Computed values

According to r²SCAN, Ag7Au3Sn (space group P3m1) has a unit cell volume of 206.9 Å³ and a number of formula units Z of 1.
According to vdW-DF, tungstenite (tungsten(IV) sulfide) (space group P63/mmc) has a cell volume V of 118.6 Å³ and a number of formula units Z of 2.
According to SevenNet-l3i5 (machine-learned potential), LiLaTe2 (space group R-3m) has a volume of the unit cell (hexagonal axes) of 374.2 Å³ and a number of formula units Z of 3.
At the r²SCAN+D3(BJ) level, InGa5N6 (space group P31m) shows a unit cell volume of 142.7 Å³ and a number of atoms in the cell of 12.
According to r²SCAN, BaSrO2 (space group P4mm) has a cell volume of 232.2 Å³, a number of formula units Z of 3 and a volume per atom of 19.35 Å³.
At the PET-MAD-S 1.6 (machine-learned potential) level, NaInZrF6 (space group P312) shows a cell volume V (9 atoms) of 167.2 Å³ and a volume per atom of 18.58 Å³.
According to HSE06+D3(BJ), C4H10S (space group P1) has a unit cell volume (Z = 2) of 278.5 Å³.
At the MACE-MPA-0+D3(BJ) (machine-learned potential) level, CuSbPI (space group P3m1) shows a conventional cell volume of 92.93 Å³, a number of atoms in the cell of 4 and a volume per atom of 23.23 Å³.
According to r²SCAN+rVV10, C2H10GaN (space group C2/c) has a volume of the conventional unit cell (112 atoms) of 1005 Å³.
According to r²SCAN, B2 MgAu has a unit-cell volume (2 atoms) of 34.86 Å³.
At the BEEF-vdW level, LaY2Li2Ag (space group I4mm) shows a volume of the unit cell of 628.0 Å³ and a number of formula units Z of 4.
According to r²SCAN+rVV10, AgBiHgI6 (space group P312) has a unit cell volume of 334.7 Å³ and a number of atoms in the cell of 9.